DFT results

## Ga8FeEr2 (P4/mmm)
r2SCAN results
remark: 4f moments left out
magnetic moment per formula unit: 0.00 μB

## TiZrBr6 (P-1)
r2SCAN+U+rVV10 results
total spin moment: 0.00 μB/formula unit

## CoMgP4O12 (C2/c)
r2SCAN+U results
net moment per formula unit: 0.00 μB

## Ti8TaV15O56 (R3)
r2SCAN results
net magnetic moment: 0.00 μB/formula unit

## calcite-type manganous carbonate
r2SCAN+U results
magnetic moment per formula unit: 0.00 μB

## CuFeNa2As2 (Ibam)
r2SCAN results
magnetic moment per formula unit: 0.00 μB

## copper(II) aluminate (CuAl2O4) (Cm)
r2SCAN+U results
magnetic moment per formula unit: 0.00 μB

## Ag3RhTiHf (P4mm)
BLYP results
net magnetic moment: 0.00 μB/formula unit

## Nb2TiB (Pmmn)
r2SCAN results
net magnetic moment: 0.00 μB per formula unit

## FeMnLaO6 (P312)
r2SCAN+U results
magnetic moment: 0.00 μB per formula unit

## GaZn2KTe4 (I-42m)
HSE06 results
total spin moment: 0.00 μB per formula unit

## MoWHg2O8 (Pc)
r2SCAN results
net moment per formula unit: 0.00 μB

## CoCuC2 (Amm2)
LDA results
remark: another spin order may be lower
magnetic moment per formula unit: 0.73 μB

## BaAgB3O6 (C2221)
PBEsol results
total magnetization per formula unit: 0.00 μ_B

## Al2PtCa (Cmcm)
PBE results
net moment per formula unit: 0.00 μB

## Al3Ca2Si (R-3m)
r2SCAN results
total spin moment per formula unit: 0.00 μB

## CoNi2Cu2 (P-3m1)
r2SCAN+rVV10 results
total spin moment per formula unit: 3.16 μB

## chromium diarsenide (CrAs2) (Pnnm)
LDA results
remark: not the ground state
total spin moment: 2.00 μB/formula unit

## L10 PtCo
rSCAN results
magnetic moment: 2.42 μB/formula unit

## W2FeB6 (P63/mmc)
r2SCAN results
total magnetic moment: 0.00 μB/formula unit

## Al11Ni10Ti10Li7 (P-4m2)
r2SCAN results
total spin moment per formula unit: 0.00 μB

## SnPdRh (Pnma)
r2SCAN results
net magnetic moment: 0.00 μB per formula unit

## trilithium tantalate (Li3TaO4) (P2/c)
r2SCANh results
magnetic moment per formula unit: 0.00 μB

## CsInO2 (Pbca)
r2SCAN+rVV10 results
magnetic moment: 0.00 μB per formula unit